Computed values

With PBE, we obtain for NaSc2CuO4 [C2/m] a cell volume V of 206.9 Å³ and a number of atoms in the cell of 16. Calculations on TaNbN₂ [Imm2] with PET-OMAD-S+D3(BJ) (machine-learned potential) yield a cell volume V of 83.40 Å³ and a number of formula units Z of 2. With BEEF-vdW, we obtain for Mg₄HgS₂Se₃ [R3m] a cell volume V (hexagonal axes) of 790.5 Å³ and a number of formula units Z of 3. With SOGGA11, we obtain for IrAgCuAl [F4̄3m] a cell volume V (Z = 4) of 232.2 Å³. Calculations on Ag7Pb3 [C2/m] with r2SCAN yield a cell volume V of 416.1 Å³ and a number of formula units Z of 2. With PBEsol, we obtain for Cs₂NaGaBr₆ [Fm3̄m] a cell volume V of 1278 Å³, a number of atoms in the cell of 40 and a volume per atom of 31.94 Å³. With LDA, we obtain for AgYSSe [R3m] a cell volume V (hexagonal axes) of 253.7 Å³ and a number of atoms in the cell of 12. With LDA, we obtain for In3BSbAs3 [Amm2] a cell volume V (Z = 2) of 395.0 Å³ and a volume per atom of 24.68 Å³.